Calculated properties

crystal  symmetry  method  result
trigonal SnSb₂Te₃  #164  r²SCAN+rVV10  average Sn Bader charge 0.70 e; average Sb Bader charge 0.33 e; average Te Bader charge -0.46 e
orthorhombic Ra₂CdSb₂  #72  r²SCAN+rVV10  average Ra Bader charge 1.34 e; average Cd Bader charge 0.15 e; average Sb Bader charge -1.42 e
Ti2RhIrSb2  Pm  DFT (r2SCAN)  average Ti Bader charge 1.49 e; average Rh Bader charge -1.33 e; average Ir Bader charge -1.68 e; average Sb Bader charge 0.01 e
cubic ScPtCuAl  #216  DFT (r2SCAN)  average Sc Bader charge 1.61 e; average Pt Bader charge -2.51 e; average Cu Bader charge -0.59 e; average Al Bader charge 1.49 e
trigonal Sn₂Sb₂Se₅  #164  r²SCAN+rVV10  average Sn Bader charge 0.93 e; average Sb Bader charge 0.97 e; average Se Bader charge -0.76 e
orthorhombic Zr₄ZnO₂  #63  DFT (r2SCAN)  average Zr Bader charge 1.17 e; average Zn Bader charge -1.64 e; average O Bader charge -1.52 e
hexagonal Hf₃Ti₃NiSb₂  #189  DFT (r2SCAN)  average Hf Bader charge 1.01 e; average Ti Bader charge 1.01 e; average Ni Bader charge -2.25 e; average Sb Bader charge -1.91 e
MgPd5P2  Immm  DFT (r2SCAN)  average Mg Bader charge 1.58 e; average Pd Bader charge -0.32 e; average P Bader charge 0.02 e
orthorhombic TiAlSi  #63  DFT (r2SCAN)  average Ti Bader charge 1.10 e; average Al Bader charge 0.00 e; average Si Bader charge -1.10 e
monoclinic Hf₄SnTe₅  #12  r²SCAN+rVV10  average Hf Bader charge 1.66 e; average Sn Bader charge -1.60 e; average Te Bader charge -1.00 e
CaMg3GeN4  I41/a  DFT (r2SCAN)  average Ca Bader charge 1.51 e; average Mg Bader charge 1.68 e; average Ge Bader charge 1.94 e; average N Bader charge -2.12 e
NbNi6Zn5  P2/m  DFT (r2SCAN)  average Nb Bader charge 1.13 e; average Ni Bader charge -0.35 e; average Zn Bader charge 0.19 e
tetragonal AgScTe₂  #115  r²SCAN+rVV10  average Ag Bader charge -0.09 e; average Sc Bader charge 1.66 e; average Te Bader charge -0.78 e
KMgScS3  P21/m  r²SCAN+rVV10  average K Bader charge 0.84 e; average Mg Bader charge 1.65 e; average Sc Bader charge 1.88 e; average S Bader charge -1.46 e
La8AuZn2  C2/m  DFT (r2SCAN)  average La Bader charge 0.66 e; average Au Bader charge -2.04 e; average Zn Bader charge -1.61 e
monoclinic Ti₄₅Se₁₆  #12  DFT (r2SCAN)  average Ti Bader charge 0.59 e; average Se Bader charge -1.65 e
Li2CoSnO4  C2  r²SCAN+U  average Li Bader charge 0.90 e; average Co Bader charge 1.35 e; average Sn Bader charge 2.54 e; average O Bader charge -1.42 e
monoclinic magnesium hydrogen selenite (Mg(HSeO₃)₂)  #14  DFT (r2SCAN)  average Mg Bader charge 1.78 e; average H Bader charge 0.65 e; average Se Bader charge 2.11 e; average O Bader charge -1.22 e
monoclinic Ag₃ZrCl₇  #8  r²SCAN+rVV10  average Ag Bader charge 0.60 e; average Zr Bader charge 2.43 e; average Cl Bader charge -0.61 e
Ba4Cu  Pm-3m  DFT (r2SCAN)  average Ba Bader charge 0.40 e; average Cu Bader charge -1.59 e
orthorhombic strontium zirconium selenide (SrZrSe₃)  #62  r²SCAN+rVV10  average Sr Bader charge 1.53 e; average Zr Bader charge 2.05 e; average Se Bader charge -1.19 e
ZrCu4Zn8  I4/mmm  DFT (r2SCAN)  average Zr Bader charge 1.52 e; average Cu Bader charge -0.31 e; average Zn Bader charge -0.04 e
monoclinic FrAgAu₂S₂  #12  r²SCAN+rVV10  average Fr Bader charge 0.83 e; average Ag Bader charge 0.32 e; average Au Bader charge -0.01 e; average S Bader charge -0.56 e
monoclinic AuGeTeO₆  #15  DFT (r2SCAN)  average Au Bader charge 1.09 e; average Ge Bader charge 2.53 e; average Te Bader charge 3.39 e; average O Bader charge -1.17 e
monoclinic Ca₈Au₂Ga  #8  DFT (r2SCAN)  average Ca Bader charge 1.16 e; average Au Bader charge -3.17 e; average Ga Bader charge -2.90 e
tetragonal DyFe₂B₂  #139  DFT (r2SCAN)  average Dy Bader charge 1.64 e; average Fe Bader charge 0.15 e; average B Bader charge -0.97 e
orthorhombic cesium strontium bromide (CsSrBr₃)  #62  r²SCAN+rVV10  average Cs Bader charge 0.86 e; average Sr Bader charge 1.58 e; average Br Bader charge -0.81 e
tetragonal In₃Bi  #139  r²SCAN+rVV10  average In Bader charge 0.09 e; average Bi Bader charge -0.27 e
K3OBr  P4/mbm  r²SCAN+rVV10  average K Bader charge 0.79 e; average O Bader charge -1.52 e; average Br Bader charge -0.85 e
Y2ZnSi2  P4/mbm  DFT (r2SCAN)  average Y Bader charge 1.55 e; average Zn Bader charge -0.42 e; average Si Bader charge -1.34 e
monoclinic TlGdSiSe₄  #4  r²SCAN+rVV10  average Tl Bader charge 0.64 e; average Gd Bader charge 1.88 e; average Si Bader charge 2.24 e; average Se Bader charge -1.19 e
cubic Ca₃Pd₄Sn₄  #217  DFT (r2SCAN)  average Ca Bader charge 1.41 e; average Pd Bader charge -0.90 e; average Sn Bader charge -0.16 e